| compound | space group | theory | volume of the conventional unit cell (Z = 8) [Å³] |
|---|---|---|---|
| BiSbBr | Cm | PBE+D3(BJ) | 768.1 |